First-principles data

Compound & Symmetry & Case & Theory & Remark & Result \\
\hline
LaNiP & P63/mmc & - & r²SCAN & metallic, and in good metals electrons carry most of the heat & bulk over shear modulus 2.24; longitudinal sound speed 5.25 km/s; transverse sound speed 2.78 km/s; mean sound speed 3.11 km/s; Debye temperature 346 K; minimum lattice thermal conductivity 0.84 W/(m K) \\
pyrochlore Ca2Sb2O7 & - & n-type conduction & HSE06 + SOC & - & Seebeck coefficient at 300 K (doping 1e+18 per cm³) -339 μV/K; Seebeck coefficient at 300 K (doping 1e+19 per cm³) -156 μV/K; Seebeck coefficient at 300 K (doping 1e+20 per cm³) -43 μV/K \\
Li4SrYb2P4 & No. 71 & - & r²SCAN & - & nearest neighbours (P–P) 2.38 Å; nearest neighbours (Li–P) 2.54 Å; nearest neighbours (Yb–P) 2.95 Å; nearest neighbours (Sr–P) 3.09 Å \\
B-type Sc2O3 & No. 12 & - & r²SCAN & - & electron mass (at 11° from a) 1.9 m_e; electron mass (along b) 4.2 m_e; electron mass (at 11° from the normal to the ab plane) 5.1 m_e \\
Zr3Mn2Ga6 & No. 59 & - & r²SCAN & metallic, and in good metals electrons carry most of the heat & bulk over shear modulus 1.42; longitudinal sound speed 5.30 km/s; transverse sound speed 3.19 km/s; mean sound speed 3.53 km/s; Debye temperature 409 K; minimum lattice thermal conductivity 0.98 W/(m K) \\
Sc8FeCu2 & C2/m & - & r²SCAN & metallic, and in good metals electrons carry most of the heat & bulk over shear modulus 1.90; longitudinal sound speed 5.42 km/s; transverse sound speed 3.01 km/s; mean sound speed 3.35 km/s; Debye temperature 368 K; minimum lattice thermal conductivity 0.87 W/(m K) \\
Ba2NF & No. 166 & - & r²SCAN + SOC & The undoped crystal's own electrons and holes change the coefficient by 10 μV/K or more up to 10¹⁹ per cm³ at 900 K, and the second set's often at heavier doping and lower temperature too. Those values, of which some even have their sign reversed, hang on the gap, and on giving electrons and holes the same relaxation time. r2SCAN usually makes a gap too narrow. HSE06 gives these bands a gap of 1.89 eV & undoped conductivity over relaxation time (a, 900 K) 0.025 ×10¹⁸ per Ω m s; undoped conductivity over relaxation time (c, 900 K) 0.023 ×10¹⁸ per Ω m s \\
YbNiH3 & No. 221 & - & r²SCAN & - & elastic constant (C11) 192 GPa; elastic constant (C12) 75.9 GPa; elastic constant (C44) 60.3 GPa \\
BaPo & No. 225 & - & HSE & - & computed least direct gap 2.54 eV; computed band gap with spin-orbit coupling 1.26 eV \\
LiSrIrF6 & No. 149 & - & r²SCAN & - & electron density of states mass 16 m_e; effective density of conduction states at 300 K 1.5e+21 per cm³; distance to the next conduction band 0.07 eV; distance to the next valence band 0.00 eV \\
GaGeO3 & No. 162 & - & r²SCAN & - & formation energy -1.82 eV/atom \\
Tl2InH3F6 & No. 12 & - & GGA-PBEsol & - & volume 19.0 Å³/atom \\